formula & space group & theory & remark & result \\
\hline
hexagonal TiRhPt & No. 194 & HSE12s & - & volume of the unit cell (6 atoms) 86.97 Å³ \\
triclinic CsAlC$_{2}$O$_{6}$ & No. 2 & DFT (PBEsol) & doubtful: it relaxed to a cell whose proportions differ from the given one's by over 8% & volume of the unit cell 130.2 Å³; number of atoms in the cell 10; volume per atom 13.02 Å³ \\
SrBi2S4 & R-3m & r²SCAN+D3(BJ) & - & volume of the unit cell (hexagonal axes) 555.5 Å³; number of formula units Z 3 \\
tetragonal Ti$_{2}$WSi$_{2}$ & No. 127 & PET-MAD-S 1.6 (machine-learned potential) & - & volume of the unit cell (Z = 2) 146.1 Å³; volume per atom 14.61 Å³ \\